First-principles data

BPdRh (Fdd2, No. 43) by r²SCAN => volume of the conventional unit cell 579.4 Å³, number of formula units Z 16
Sn2STe (Pmc21) by HSE06 => volume of the conventional unit cell (8 atoms) 238.4 Å³, volume per atom 29.80 Å³
magnesium tin nitride (R3m, No. 160) by PET-OMAD-S (machine-learned potential) => volume of the conventional unit cell (hexagonal axes) 168.8 Å³, number of atoms in the cell 12
In2MgO6Ti (R3, No. 146) by LDA => volume of the conventional unit cell (hexagonal axes, Z = 3) 331.5 Å³, volume per atom 11.05 Å³
Co3SiTa2 (P63/mmc, No. 194) by MACE-MPA-0 (machine-learned potential) => volume of the conventional unit cell (Z = 2) 153.3 Å³
Cd3F8Sr (Pm-3m, No. 221) by PET-MAD-S 1.6 (machine-learned potential) => volume of the conventional unit cell 164.3 Å³, number of atoms in the cell 12
Cu2SSe3SiZn (Cm, No. 8) by PET-OMat-S (machine-learned potential) => volume of the conventional unit cell (Z = 2) 333.8 Å³
Ga2In5N7 (R3m, No. 160) by MACE-MPA-0 (machine-learned potential) => volume of the conventional unit cell (hexagonal axes, 42 atoms) 625.4 Å³